Computed values

Compound	Space group	Method	Result
Hf$_2$ZrSb	Cmcm	DFT-r2SCAN	interband imaginary permittivity ε″ at 0.5 eV 56; interband imaginary permittivity ε″ at 0.75 eV 37; interband imaginary permittivity ε″ at 1 eV 28; interband imaginary permittivity ε″ at 1.25 eV 25; interband imaginary permittivity ε″ at 1.5 eV 23; interband imaginary permittivity ε″ at 2 eV 16
SrRh$_2$Al$_3$	Cmcm	DFT-r2SCAN	interband imaginary permittivity ε″ at 0.5 eV 65; interband imaginary permittivity ε″ at 0.75 eV 59; interband imaginary permittivity ε″ at 1 eV 41; interband imaginary permittivity ε″ at 1.25 eV 21; interband imaginary permittivity ε″ at 1.5 eV 16; interband imaginary permittivity ε″ at 2 eV 11
Y$_2$NiPtAl$_4$	Amm2	DFT-r2SCAN	interband imaginary permittivity ε″ at 0.5 eV 34; interband imaginary permittivity ε″ at 0.75 eV 26; interband imaginary permittivity ε″ at 1 eV 17; interband imaginary permittivity ε″ at 1.25 eV 18; interband imaginary permittivity ε″ at 1.5 eV 31; interband imaginary permittivity ε″ at 2 eV 20
Ni$_2$Si	P4/nmm	DFT-r2SCAN	interband imaginary permittivity ε″ at 0.5 eV 54; interband imaginary permittivity ε″ at 0.75 eV 45; interband imaginary permittivity ε″ at 1 eV 37; interband imaginary permittivity ε″ at 1.25 eV 41; interband imaginary permittivity ε″ at 1.5 eV 29; interband imaginary permittivity ε″ at 2 eV 19
Sr2Rh2Zn15	R-3m	DFT-r2SCAN	interband imaginary permittivity ε″ at 0.5 eV 126; interband imaginary permittivity ε″ at 0.75 eV 86; interband imaginary permittivity ε″ at 1 eV 57; interband imaginary permittivity ε″ at 1.25 eV 40; interband imaginary permittivity ε″ at 1.5 eV 26; interband imaginary permittivity ε″ at 2 eV 19
Mg$_3$WRh$_4$	I4/mmm	DFT-r2SCAN	interband imaginary permittivity ε″ at 3 eV 20; interband imaginary permittivity ε″ at 5 eV 8.5
MgNbB$_4$	Immm	DFT-r2SCAN	interband imaginary permittivity ε″ at 3 eV 10; interband imaginary permittivity ε″ at 5 eV 9.0
Rh$_2$CrAl	Fm$\bar{3}$m	DFT-r2SCAN	interband imaginary permittivity ε″ at 0.5 eV 22; interband imaginary permittivity ε″ at 0.75 eV 29; interband imaginary permittivity ε″ at 1 eV 41; interband imaginary permittivity ε″ at 1.25 eV 32; interband imaginary permittivity ε″ at 1.5 eV 37; interband imaginary permittivity ε″ at 2 eV 28
YbPdTl	P$\bar{6}$2m	DFT-r2SCAN	interband imaginary permittivity ε″ at 3 eV 9.5; interband imaginary permittivity ε″ at 5 eV 5.1
La5PdGa2	Pbam	DFT-r2SCAN	interband imaginary permittivity ε″ at 3 eV 7.7; interband imaginary permittivity ε″ at 5 eV 6.2
PdPt6Zn5	Immm	DFT-r2SCAN	interband imaginary permittivity ε″ at 0.5 eV 56; interband imaginary permittivity ε″ at 0.75 eV 40; interband imaginary permittivity ε″ at 1 eV 32; interband imaginary permittivity ε″ at 1.25 eV 26; interband imaginary permittivity ε″ at 1.5 eV 20; interband imaginary permittivity ε″ at 2 eV 21
TiZn2Si	P4/mmm	DFT-r2SCAN	interband imaginary permittivity ε″ at 0.5 eV 22; interband imaginary permittivity ε″ at 0.75 eV 21; interband imaginary permittivity ε″ at 1 eV 15; interband imaginary permittivity ε″ at 1.25 eV 13; interband imaginary permittivity ε″ at 1.5 eV 15; interband imaginary permittivity ε″ at 2 eV 19
Pd$_6$SnBi	P4/mmm	DFT-r2SCAN	interband imaginary permittivity ε″ at 0.5 eV 38; interband imaginary permittivity ε″ at 0.75 eV 27; interband imaginary permittivity ε″ at 1 eV 34; interband imaginary permittivity ε″ at 1.25 eV 47; interband imaginary permittivity ε″ at 1.5 eV 39; interband imaginary permittivity ε″ at 2 eV 34
PdPtIn$_2$	P4/mmm	DFT-r2SCAN	interband imaginary permittivity ε″ at 3 eV 8.6; interband imaginary permittivity ε″ at 5 eV 8.0
Sc$_2$CoPdC	P4/mmm	DFT-r2SCAN	interband imaginary permittivity ε″ at 0.5 eV 45; interband imaginary permittivity ε″ at 0.75 eV 35; interband imaginary permittivity ε″ at 1 eV 29; interband imaginary permittivity ε″ at 1.25 eV 21; interband imaginary permittivity ε″ at 1.5 eV 14; interband imaginary permittivity ε″ at 2 eV 13
Ni2IrGa	P4/mmm	DFT-r2SCAN	interband imaginary permittivity ε″ at 0.5 eV 88; interband imaginary permittivity ε″ at 0.75 eV 52; interband imaginary permittivity ε″ at 1 eV 48; interband imaginary permittivity ε″ at 1.25 eV 35; interband imaginary permittivity ε″ at 1.5 eV 24; interband imaginary permittivity ε″ at 2 eV 20